{"compound": "AlGaSb₂O₈", "space_group": "Cm, no. 8", "method": "MACE-MPA-0 (machine-learned potential)", "unit-cell volume [Å³]": 299.5, "number of formula units Z": 2}
{"compound": "Ni₄HgB₄", "space_group": "Pmmn, no. 59", "method": "r2SCAN", "cell volume V (18 atoms) [Å³]": 170.6}
{"compound": "Sc₄FeZn₃", "space_group": "P4/mmm, no. 123", "method": "PET-OMat-S (machine-learned potential)", "cell volume (Z = 1) [Å³]": 143.3}
{"compound": "ordered Sn₀.₁Si₀.₇Ge₀.₂", "space_group": "Cm, no. 8", "method": "r2SCAN", "unit cell volume [Å³]": 437.7, "number of atoms in the cell": 20, "volume per atom [Å³]": 21.88}
{"compound": "Y₂RhAu", "space_group": "Amm2, no. 38", "method": "r2SCAN", "unit cell volume (Z = 2) [Å³]": 179.4}
{"compound": "Cs₂SiGeH₆", "space_group": "Pm, no. 6", "method": "MACE-MPA-0+D3(BJ) (machine-learned potential)", "remark": "doubtful: it relaxed to a cell whose proportions differ from the given one's by over 8%", "unit cell volume [Å³]": 199.4, "number of formula units Z": 1}
{"compound": "tetragonal barium molybdate", "method": "r2SCAN+U", "volume of the conventional unit cell [Å³]": 402.5, "number of formula units Z": 4, "volume per atom [Å³]": 16.77}
{"compound": "Sn₂SiSSe₅", "space_group": "P3m1, no. 156", "method": "rev-vdW-DF2", "unit-cell volume [Å³]": 221.1, "number of formula units Z": 1}
{"compound": "RbMoF₄", "space_group": "P4/mbm, no. 127", "method": "r2SCAN", "unit cell volume (Z = 2) [Å³]": 206.2}
{"compound": "Nb₂S₅", "space_group": "I4/mmm, no. 139", "method": "r2SCAN", "cell volume (Z = 2) [Å³]": 479.4}
{"compound": "Ba₃Zn₂Sb₄", "space_group": "C2/m, no. 12", "method": "AM05", "unit cell volume (18 atoms) [Å³]": 589.8}
{"compound": "Hf₅Pd₃", "space_group": "P4/mmm, no. 123", "method": "PET-OMat-S (machine-learned potential)", "cell volume V (Z = 1) [Å³]": 154.4}
{"compound": "antiferrodistortive strontium titanate", "method": "SevenNet-0+D3(BJ) (machine-learned potential)", "unit-cell volume (20 atoms) [Å³]": 240.0}
{"compound": "Ba₃Ir₅O₁₅", "space_group": "P4/mbm, no. 127", "method": "r2SCAN", "volume of the unit cell [Å³]": 592.9, "number of atoms in the cell": 46}
{"compound": "Mg2ZnSe2Te", "space_group": "Cmc21", "method": "PBEsol", "unit-cell volume (Z = 4) [Å³]": 646.2}
{"compound": "InSb₃SeTe₅", "space_group": "Pm, no. 6", "method": "vdW-DF-C09", "unit-cell volume [Å³]": 311.2, "number of formula units Z": 1}